Task: estimate the r2SCAN+SOC result for orthorhombic MnS2Sr (Cmcm).
Answer: magnetocrystalline anisotropy (MCA) 0.021 meV per magnetic atom

Task: estimate the r2SCAN+SOC result for tetragonal AlGeNi6 (P4/mmm).
Answer: magnetocrystalline anisotropy (MCA) 0.0007 meV per magnetic atom and spin magnetisation 0.16 T

Q: What does r2SCAN+SOC give for tetragonal IrNi9Zn2 (P4/mmm)?
A: The magnetocrystalline anisotropy (MCA) is 0.59 meV per magnetic atom, the κ (magnetic hardness) is 6.21, the upper bound on (BH)_max is 46 kJ/m³ and the spin magnetisation is 0.48 T.

Q: What does r2SCAN+SOC give for rhombohedral BiCrS2 (R-3m)?
A: The magnetocrystalline anisotropy (MCA) is -0.11 meV per magnetic atom.

Task: estimate the r2SCAN+SOC result for tetragonal Ni9ScV2 (P4/mmm).
Answer: magnetocrystalline anisotropy (MCA) -0.046 meV per magnetic atom

Q: What does r2SCAN+SOC give for tetragonal Co5Ti4Y (P4/mmm)?
A: The magnetocrystalline anisotropy (MCA) is -0.044 meV per magnetic atom and the spin magnetisation is 0.33 T.